Simulation summary

compound & space group & system & theory & remark & result \\
\hline
monoclinic LiHg$_2$TlSe$_2$S$_2$ & C2 & - & r2SCAN & - & volume 26.6 Å³/atom \\
rhombohedral Au$_2$CuZn$_4$ & R$\bar{3}$m & - & PET-MAD-S 1.6 (machine-learned potential) & without LO-TO splitting & ω$_{max}$(Γ) 177 cm⁻¹ \\
monoclinic Bi$_4$CrS$_7$ & C2/m & - & r2SCAN & - & magnetic moment on the chromium atom 3.37 μ_B \\
rhombohedral HgCd$_2$O$_3$ & R$\bar{3}$m & mercury vacancy defect & r2SCAN with HSE06 band edges & further charges may be stable & E$_{ZPL}$ (electron capture, initial charge +2) 0.97 eV; classical energy barrier to non-radiative electron capture by the defect in charge state +2 0.04 eV \\